Calculated properties

According to PBE, rhombohedral MgHf2Ta4Rh4 in R-3m has a total magnetic moment per formula unit of 0.00 μB.
According to r2SCAN+rVV10, LiSnCl3 in R3c has a total magnetic moment per formula unit of 0.00 μB.